Computed values

Crystal	Space group	Method	Remark	Result
ZnMg2CdTe4	Pmm2	DFT-PBEsol	-	volume of the conventional unit cell 257.3 Å³; number of formula units Z 1
Tc2Ni2Ba3O12	P-4m2	r²SCAN+U	-	volume of the conventional unit cell 250.2 Å³; number of atoms in the cell 19
AlLiRb2F6	Fm-3m	DFT (LDA)	-	volume of the conventional unit cell 485.4 Å³; number of formula units Z 4
AlGa3In2As6	C222	DFT-HSE06	-	volume of the conventional unit cell 590.2 Å³; number of atoms in the cell 24
SnPbLa2O6	R-3	DFT-r2SCAN	-	volume of the conventional unit cell (hexagonal axes, 30 atoms) 480.1 Å³; volume per atom 16.00 Å³
PtLa	Cmcm	DFT-r2SCAN	-	volume of the conventional unit cell (Z = 4) 202.4 Å³
Mg2STe	I-42d	DFT-r2SCAN	-	volume of the conventional unit cell 441.3 Å³; number of atoms in the cell 16
BeTiGe	P63/mmc	DFT-r2SCAN	-	volume of the conventional unit cell (Z = 2) 79.74 Å³
CuAu-I ordered InGaAs2	P-4m2	PET-OMAD-S+D3(BJ) (machine-learned potential)	-	volume of the conventional unit cell 98.48 Å³; number of formula units Z 1; volume per atom 24.62 Å³
Al2Ir3Ta	P4/mmm	PET-MAD-S 1.6 (machine-learned potential)	-	volume of the conventional unit cell (Z = 1) 85.98 Å³
In4BP4As	Imm2	GFN1-xTB (tight binding)	-	volume of the conventional unit cell (20 atoms) 472.0 Å³
SnCoMg	P4/nmm	DFT-HSE06	doubtful	volume of the conventional unit cell 116.6 Å³; number of formula units Z 2
ruthenium monosilicide	Pmmn	MACE-MPA-0 (machine-learned potential)	doubtful: it relaxed to a cell whose proportions differ from the given one's by over 8%	volume of the conventional unit cell 53.07 Å³; number of atoms in the cell 4
Pb2GeSSe5	P3m1	DFT (LDA)	-	volume of the conventional unit cell (Z = 1) 205.1 Å³
Sn3S3Se2Te	P3m1	rVV10	-	volume of the conventional unit cell (9 atoms) 236.4 Å³
SnAg4Sb	C2/m	PET-OMAD-S (machine-learned potential)	-	volume of the conventional unit cell (Z = 2) 236.9 Å³
MgCu2Si2	I4/mmm	DFT-PBEsol	-	volume of the conventional unit cell (Z = 2) 147.6 Å³; volume per atom 14.76 Å³
AgBi2Te4	P3m1	r²SCAN+rVV10	-	volume of the conventional unit cell 1544 Å³; number of atoms in the cell 49; volume per atom 31.51 Å³
Cu3BaSi	R3m	DFT-HSE06	-	volume of the conventional unit cell (hexagonal axes) 299.1 Å³; number of formula units Z 3; volume per atom 19.94 Å³
AlAgPdSc	F-43m	DFT-r2SCAN	-	volume of the conventional unit cell 268.3 Å³; number of atoms in the cell 16
In3ZnAu2	Pn-3m	DFT-HSE06	-	volume of the conventional unit cell (Z = 2) 269.5 Å³
Si5Ge3	Cm	PET-MAD-S 1.6 (machine-learned potential)	-	volume of the conventional unit cell 337.3 Å³; number of formula units Z 2
CrLiKO4	P63	DFT-PBE	-	volume of the conventional unit cell (Z = 2) 228.9 Å³; volume per atom 16.35 Å³
olivine-type lithium cobalt phosphate	-	rev-vdW-DF2	-	volume of the conventional unit cell (Z = 4) 275.8 Å³
Ga3AlS4I4	Cm	rVV10	-	volume of the conventional unit cell (24 atoms) 712.4 Å³
Cs2PtC2	P-3m1	DFT-PBEsol	-	volume of the conventional unit cell 141.1 Å³; number of atoms in the cell 5
WC-type hafnium nitride	-	DFT-r2SCAN	-	volume of the conventional unit cell 23.94 Å³; number of formula units Z 1
AlTi2	P63/mmc	DFT-r2SCAN	-	volume of the conventional unit cell (6 atoms) 98.70 Å³
ZnCoAsBr	R3m	MACE-MPA-0 (machine-learned potential)	doubtful: it relaxed to a cell whose proportions differ from the given one's by over 8%	volume of the conventional unit cell (hexagonal axes, Z = 3) 258.4 Å³
AlRu2Ca2	Immm	DFT-r2SCAN	-	volume of the conventional unit cell 208.8 Å³; number of formula units Z 2; volume per atom 20.88 Å³
In4TlNa	Immm	DFT-r2SCAN	-	volume of the conventional unit cell (Z = 2) 320.6 Å³; volume per atom 26.72 Å³
Pd4W	I4/m	DFT-PBEsol	-	volume of the conventional unit cell (10 atoms) 145.6 Å³